With DFT-r2SCAN, we obtain for orthorhombic La2OsRhSi4 in No. 38 (-1% uniaxial strain along [100]) a first-shell Os bond distance (max.) of 2.427 Å and a mean transverse normal strain of 0.289 %.